Task: estimate the HSE result for InIrO<sub>8</sub>Sc<sub>2</sub> in #65.
Answer: calculated least direct gap 0.73 eV

Task: estimate the MACE-MPA-0 (machine-learned potential) result for Hf2Zr2PtCu in Pm.
Answer: volume 19 Å³ per atom